First-principles data

r²SCAN+rVV10 run on monoclinic CsRh5Te8 (#12) finished: unit cell volume (Z = 2) = 721.6 Å³, volume per atom = 25.77 Å³
r²SCAN+rVV10 run on Be2TeS (Pna21) finished: unit cell volume = 289.0 Å³, number of atoms in the cell = 16